- Ca₂MnN₂ (C2/m, no. 12): DFT-r2SCAN unit-cell volume 311.6 Å³, number of formula units Z 4
- InAg (P6₃/mmc, no. 194): MACE-MPA-0 (machine-learned potential) unit cell volume (Z = 2) 95.71 Å³
- TiSnPt2S8 (C2/m): DFT-r2SCAN unit cell volume (24 atoms) 505.6 Å³
- chalcopyrite ZnGeP₂: MACE-MPA-0 (machine-learned potential) volume of the conventional unit cell 329.2 Å³, number of atoms in the cell 16